Computed values

* Sr₂Ru₂Ga₂C (space group C2/m): DFT-r2SCAN per-atom electron population of the occupied Ru(4d) states 7.4, E_F-referenced center of mass of the occupied Ru 4d partial DOS -2.40 eV, per-atom electron population of the occupied Ga(4s) states 1.4, E_F-referenced center of mass of the occupied Ga 4s partial DOS -6.25 eV, per-atom electron population of the occupied Ga(4p) states 2.4, E_F-referenced center of mass of the occupied Ga 4p partial DOS -1.90 eV
* LaMgRu (space group C2/m): DFT-r2SCAN per-atom electron population of the occupied La(5d) states 2.4, E_F-referenced center of mass of the occupied La 5d partial DOS -1.98 eV, per-atom electron population of the occupied La(4f) states 0.2, E_F-referenced center of mass of the occupied La 4f partial DOS -1.45 eV, per-atom electron population of the occupied Ru(4d) states 7.6, E_F-referenced center of mass of the occupied Ru 4d partial DOS -1.90 eV
* CuMg₁₄VO₁₆ (space group Pmmm): r2SCAN+U per-atom electron population of the occupied Cu(3d) states 9.6, E_F-referenced center of mass of the occupied Cu 3d partial DOS -1.96 eV, per-atom electron population of the occupied V(3d) states 3.3, E_F-referenced center of mass of the occupied V 3d partial DOS -2.50 eV, per-atom electron population of the occupied O(2p) states 5.5, E_F-referenced center of mass of the occupied O 2p partial DOS -5.04 eV
* ScZr₂Rh (space group Immm): DFT-r2SCAN per-atom electron population of the occupied Sc(3d) states 1.7, E_F-referenced center of mass of the occupied Sc 3d partial DOS -1.74 eV, per-atom electron population of the occupied Zr(4d) states 3.1, E_F-referenced center of mass of the occupied Zr 4d partial DOS -1.87 eV, per-atom electron population of the occupied Rh(4d) states 8.3, E_F-referenced center of mass of the occupied Rh 4d partial DOS -3.11 eV
* FrMnF4 (space group P4/n): r2SCAN+U per-atom electron population of the occupied Mn(3d) states 4.8, occupied Mn 3d band center relative to the valence band maximum -3.51 eV, per-atom electron population of the occupied F(2p) states 5.7, occupied F 2p band center relative to the valence band maximum -3.49 eV
* La3BiTe2 (space group P-3m1): r2SCAN+rVV10 per-atom electron population of the occupied La(5d) states 2.1, per-atom electron population of the occupied La(4f) states 0.2, E_F-referenced center of mass of the occupied La 4f partial DOS -1.90 eV, per-atom electron population of the occupied Bi(6s) states 1.6, E_F-referenced center of mass of the occupied Bi 6s partial DOS -10.88 eV, per-atom electron population of the occupied Bi(6p) states 3.7
* Na3TcO5 (space group P3121): DFT-r2SCAN per-atom electron population of the occupied Tc(4d) states 4.2, occupied Tc 4d band center relative to the valence band maximum -5.01 eV, per-atom electron population of the occupied O(2p) states 4.9, occupied O 2p band center relative to the valence band maximum -2.25 eV
* Ca₂Zn₄GaGe₃ (space group P-4m2): DFT-r2SCAN per-atom electron population of the occupied Ge(4s) states 1.7, E_F-referenced center of mass of the occupied Ge 4s partial DOS -8.92 eV, per-atom electron population of the occupied Ge(4p) states 4.0, E_F-referenced center of mass of the occupied Ge 4p partial DOS -3.11 eV
* Ti₆InSb (space group Amm2): DFT-r2SCAN per-atom electron population of the occupied Ti(3d) states 3.0, E_F-referenced center of mass of the occupied Ti 3d partial DOS -1.26 eV, per-atom electron population of the occupied In(5s) states 1.2, E_F-referenced center of mass of the occupied In 5s partial DOS -6.41 eV, per-atom electron population of the occupied In(5p) states 2.8, E_F-referenced center of mass of the occupied In 5p partial DOS -2.42 eV
* Sr₃Au₃Zn₂ (space group Cmcm): DFT-r2SCAN per-atom electron population of the occupied Au(5d) states 9.8, E_F-referenced center of mass of the occupied Au 5d partial DOS -4.74 eV, per-atom electron population of the occupied Zn(3d) states 10, E_F-referenced center of mass of the occupied Zn 3d partial DOS -7.56 eV
* Mg₂Co₃O₈ (space group P6₃mc): r2SCAN+U per-atom electron population of the occupied Co(3d) states 6.9, occupied Co 3d band center relative to the valence band maximum -3.11 eV, per-atom electron population of the occupied O(2p) states 5.0, occupied O 2p band center relative to the valence band maximum -2.75 eV
* Sc2Ga2Al3 (space group C2/m): DFT-r2SCAN per-atom electron population of the occupied Al(3p) states 2.2, E_F-referenced center of mass of the occupied Al 3p partial DOS -3.51 eV